{"formula": "NiO", "sg": "Fm-3m", "xc": "PBE0", "cell length a [Å]": 4.175, "lab value": "a = 4.18 Å (NaCl type, phase in directionally solidified NiO-Gd2O3 eutectic, X-ray diffraction)"}